DFT results

YNiAl₂ (No. 63) by derived from the RPA on formation and cohesion (on PBEsol's orbitals) -> heat of formation per weight by the RPA 1.276 kJ/g